## film of boron phosphide (110) (F-43m) on carbon(110) (Fd-3m)
r2SCAN+rVV10 results
shortest interfacial contact distance: 1.61 Å
interface dipole potential: -0.235 eV

## La3Tl5 (Cmcm)
r2SCAN results
ΔHf: -0.54 eV/atom